Calculations on hexagonal Gd2O3 [P-3m1] with DFT (r2SCAN) yield a total magnetic moment per atom of 0.0 μ_B/atom.
Calculations on RaBi2F8 [C2/m] with DFT (r2SCAN) yield a V_zz at the Ra nucleus of 8.56 ×10²¹ V/m², an EFG asymmetry parameter η at the Ra site of 0.27, a V_zz at the Bi nucleus of 5.89 ×10²¹ V/m², an EFG asymmetry parameter η at the Bi site of 0.04, a magnitude of the Bi quadrupole coupling constant of 60.1 MHz and a highest pure quadrupole resonance frequency of bismuth of 10.0 MHz.
With MACE-MPA-0 (machine-learned potential), we obtain for Tl2VF6 [Fm-3m] (+1.6% uniaxial strain along [111], other dimensions held) (remark: without LO-TO splitting) a highest phonon wavenumber at q = 0 (without LO–TO splitting) of 575 cm-1.
With HSE06+SOC, we obtain for CuGe2P3 [Cc] a Seebeck coeff. (intrinsic, 3rd most conductive direction, 300 K) of -662 μV/K, a Seebeck coeff. (intrinsic, 3rd most conductive direction, 600 K) of -375 μV/K and a Seebeck coeff. (intrinsic, 3rd most conductive direction, 900 K) of -245 μV/K.